Calculated properties

Q: What does optB86b-vdW give for ThOSe (space group P4/nmm)?
A: The net moment is 0.00 μB per atom.

Task: estimate the r²SCAN+rVV10 result for Zn$_{20}$Ge$_{10.4}$Si$_{9.6}$O$_{60}$ glass (remark: a learned potential made the glass).
Answer: harmonic heat capacity (100 K) 0.235 J/(g K), harmonic heat capacity (150 K) 0.341 J/(g K), harmonic heat capacity (200 K) 0.424 J/(g K), harmonic heat capacity (250 K) 0.489 J/(g K), harmonic heat capacity (300 K) 0.539 J/(g K) and harmonic heat capacity (400 K) 0.609 J/(g K)

Q: What does DFT-r2SCAN give for Na2SiTeO6 (space group R3)?
A: The energy of formation is -1.97 eV per atom.

Measurements on Al4SiC4 (hexagonal, P63mc) find a density of 3.03 g/cm³.
Task: estimate the r²SCAN+rVV10 result for Al$_{4}$SiC$_{4}$ (space group Pnma).
Answer: density 3.05 g/cm³ and cohesive energy 5.84 eV/atom

Q: What does r²SCAN with spin–orbit coupling give for WMo3Te4Se4 (space group P3m1)?
A: The valence spin splitting is 5 meV and the conduction spin splitting is 18 meV.

Task: estimate the r²SCAN+SOC result for a (11$\bar{2}$0) slab of HfZrC (space group P3m1) (slab thickness = 6.5 Å) (remark: doubtful: it includes the strain energy of another functional's geometry).
Answer: surface energy 2.46 J/m²

Task: estimate the r²SCAN+U result for BiCrNbO$_{6}$ (space group Cmm2).
Answer: electron density of states mass 0.63 m_e, effective density of conduction states at 300 K 1.2e+19 per cm³, distance to the next conduction band of its spin 1.79 eV, distance to the conduction bottom of the other spin 0.04 eV, hole mass 1.5 m_e and hole density of states mass 2.1 m_e

Q: What does SevenNet-l3i5 (machine-learned potential) give for Zr$_{3}$TiC (space group Pm$\bar{3}$m)?
A: The bulk modulus is 138 GPa.

Q: What does DFT-r2SCAN give for a (001) slab of La$_{2}$Rh$_{2}$Zn (space group C2/c) (slab thickness = 3.8 Å)?
A: The work function is 2.80 eV.

Task: estimate the r²SCAN+U result for La3CrTi3O12 (space group P1).
Answer: volume 12.3 Å³ per atom

Q: What does DFT-r2SCAN give for NiZrN$_{2}$ (space group R$\bar{3}$m)?
A: The volume is 10.6 Å³ per atom.

Q: What does HSE06 with spin–orbit coupling give for holes in C16H8Cl2Cu2N4O2 (space group P-1) (remark: The holes are so heavy that they may hop rather than move in bands, which the calculation assumes)?
A: The Seebeck coefficient at 900 K (doping 1e+18 per cm³) is 368 μV/K, the Seebeck coefficient at 900 K (doping 1e+19 per cm³) is 459 μV/K, the Seebeck coefficient at 900 K (doping 1e+20 per cm³) is 378 μV/K and the Seebeck coefficient at 900 K (doping 1e+21 per cm³) is 178 μV/K.